Q: What does r2SCAN give for RuUB4 in Cmmm, no. 65 (remark: metallic, and in good metals electrons carry most of the heat)?
A: The bulk over shear modulus is 1.26, the longitudinal sound speed is 6.87 km/s, the transverse sound speed is 4.27 km/s, the mean sound speed is 4.71 km/s, the Debye temperature is 646 K and the minimum lattice thermal conductivity is 1.8 W/(m K).

Q: What does HSE06 give for a (001) slab of BaMg2B2O6 in P-1, no. 2 (terminated by a half-occupied layer of Ba over O, from the bulk band edges)?
A: The surface ionization energy is 5.07 eV.

Q: What does r2SCAN give for ZrAl5 in Cmmm?
A: The wavelength (dip in reflectance) is 610 nm and the reflectance (dip in reflectance) is 60 %.

Q: What does HSE12s give for CsNa2Bi in Pmmn (-0.5% uniaxial strain along [010])?
A: The volume is 40.7 Å³/atom.

Q: What does r2SCAN give for RbSrRhF6 in Imma?
A: The mean Bader charge (Rb) is 0.93 e, the mean Bader charge (Sr) is 1.73 e, the mean Bader charge (Rh) is 1.66 e and the mean Bader charge (F) is -0.72 e.

Task: estimate the r2SCAN+rVV10 result for Au2BaSiSe3S in P1, no. 1.
Answer: mean Bader charge (Ba) 1.54 e, mean Bader charge (Au) -0.01 e, mean Bader charge (Si) 2.29 e, mean Bader charge (Se) -0.91 e and mean Bader charge (S) -1.10 e

Q: What does r2SCAN give for Ir5Ag4 in I4/mmm, no. 139?
A: The volume is 15.5 Å³/atom.

Task: estimate the MACE-MPA-0 (machine-learned potential) result for Ba2YInAg2S2Se4 in C2/m.
Answer: elastic Debye temperature 209.3 K